Computed values

formula; space group; functional; states at the Fermi level [per eV per atom]
Hf3Zn3C; Fd-3m, no. 227; r2SCAN meta-GGA; 0.58
ScHfInAl; P4mm, no. 99; r2SCAN meta-GGA; 0.67
MnFePt14; Amm2, no. 38; r2SCAN meta-GGA; 1.22
Co2P5O15; P2/c; r2SCAN+U; 0.22
LaRh2Zn2B; P4/mmm; r2SCAN meta-GGA; 0.25
HfPd6Sb; P4/mmm, no. 123; r2SCAN meta-GGA; 0.47
BaCu5In2; Immm; r2SCAN meta-GGA; 0.43
CaIn5O8; F-43m; r2SCAN meta-GGA; 0.094
RhPtCuSn; F-43m, no. 216; r2SCAN meta-GGA; 0.67
CaNi2Ga2B; P4/mmm, no. 123; r2SCAN meta-GGA; 0.34
Y4PdSeS2; P2/m, no. 10; r2SCAN meta-GGA; 0.47
YScPtCu; Amm2, no. 38; r2SCAN meta-GGA; 0.64
Zr5Si2Sb; I4/mcm, no. 140; r2SCAN meta-GGA; 0.81
VFeCo2; R-3m; r2SCAN meta-GGA; 0.77
Y2AuGe; Amm2, no. 38; r2SCAN meta-GGA; 0.31
GdCoSi3; I4mm, no. 107; r2SCAN meta-GGA; 0.30
HgIn2ThBr6; P1, no. 1; r2SCAN+rVV10; 0.025
Ca2MgIr4Ge3; P-4m2; r2SCAN meta-GGA; 0.34
Ca3Zn4Ga2; C2/m, no. 12; r2SCAN meta-GGA; 0.44
Ag3Ga8Al2; C2/m, no. 12; r2SCAN meta-GGA; 0.32
Sr2AuZn; Amm2; r2SCAN meta-GGA; 0.63
CaLa5Mg6; Cmmm; r2SCAN meta-GGA; 1.00
SmNiGe2; Cmcm, no. 63; r2SCAN meta-GGA; 0.41
Ba2AgZnN; P21/m; r2SCAN+rVV10; 0.53